DFT results

antiperovskite InCo$_{3}$N by DFT (PBEsol) → volume of the conventional unit cell 54.49 Å³, number of formula units Z 1
Ir$_{4}$CoTa [Amm2, No. 38] by DFT (PBE) → unit cell volume 173.4 Å³, number of atoms in the cell 12
AlGaLu$_{2}$O$_{6}$ [Cm, No. 8] by DFT (PBE) → conventional cell volume 250.1 Å³, number of atoms in the cell 20
RhCaAs [P2$_{1}$3, No. 198] by DFT (PBEsol) → volume of the unit cell 254.0 Å³, number of atoms in the cell 12
TlCsFBr [P4mm, No. 99] by DFT (LDA) → unit-cell volume 131.1 Å³, number of formula units Z 1
Sn$_{4}$AgPd$_{15}$ [P4/mmm, No. 123] by HISS → cell volume 316.7 Å³, number of formula units Z 1
Co$_{2}$NbTaP$_{2}$ [Pmn2$_{1}$, No. 31] by SevenNet-l3i5 (machine-learned potential) → unit-cell volume (12 atoms) 154.0 Å³
K<sub>4</sub>TiSe<sub>4</sub> [Pnma] by r²SCAN+rVV10 → unit cell volume 1161 Å³, number of atoms in the cell 36
Zn$_{2}$Zr$_{3}$LiN [Fd$\bar{3}$m, No. 227] by DFT (r2SCAN) → conventional cell volume 1805 Å³, number of formula units Z 16
Ga$_{3}$InP$_{3}$Sb [P3m1, No. 156] by PET-OMat-S (machine-learned potential) → volume of the unit cell 195.5 Å³, number of formula units Z 1, volume per atom 24.44 Å³
CuAuCs$_{2}$Se$_{2}$ [C2/m, No. 12] by PET-OMat-S+D3(BJ) (machine-learned potential) → unit cell volume 444.1 Å³, number of formula units Z 2
Pb$_{4}$Se$_{3}$Te [Pmmm, No. 47] by DFT (PBEsol) → unit cell volume 237.6 Å³, number of atoms in the cell 8
Pb$_{6}$Pt$_{2}$SrBa [Amm2, No. 38] by DFT (r2SCAN) → volume of the conventional unit cell 593.9 Å³, number of formula units Z 2
Zn$_{2}$Mg$_{2}$As$_{3}$ [C2/m, No. 12] by DFT (r2SCAN) → unit-cell volume (Z = 4) 546.6 Å³
TeAsBr [C2/m, No. 12] by HSE06+D3 → cell volume 346.0 Å³, number of atoms in the cell 12
Hf$_{3}$Te$_{2}$ [I4/mmm, No. 139] by r²SCAN+rVV10 → unit cell volume (Z = 2) 247.6 Å³
CGe$_{5}$ [P3m1, No. 156] by DFT (r2SCAN) → unit cell volume (6 atoms) 115.2 Å³, volume per atom 19.20 Å³
Au$_{3}$Rb$_{2}$CsAs$_{2}$ [R$\bar{3}$m, No. 166] by PET-OMat-S (machine-learned potential) → cell volume V (hexagonal axes, 24 atoms) 797.7 Å³, volume per atom 33.24 Å³
RuRbKO$_{2}$Cl$_{4}$ [I$\bar{4}$m2, No. 119] by AM05 → volume of the conventional unit cell (Z = 2) 460.9 Å³, volume per atom 25.61 Å³
InSbSeTe$_{2}$ [C2/m, No. 12] by HSE06+D3(BJ) → unit cell volume (Z = 4) 566.0 Å³
alpha-MnAs by DFT (r2SCAN) → unit cell volume (Z = 2) 69.44 Å³, volume per atom 17.36 Å³
InScO$_{3}$ [R3c, No. 161] by DFT (r2SCAN) → unit-cell volume (hexagonal axes) 366.9 Å³, number of atoms in the cell 30
InAgAu$_{2}$Cu [P3m1, No. 156] by DFT (PBEsol) → unit-cell volume (Z = 1) 91.26 Å³
NbMoS$_{4}$ [Amm2, No. 38] by GFN1-xTB (tight binding) (remark: doubtful: it relaxed to a cell whose proportions differ from the given one's by over 8%) → cell volume (Z = 2) 204.4 Å³, volume per atom 17.03 Å³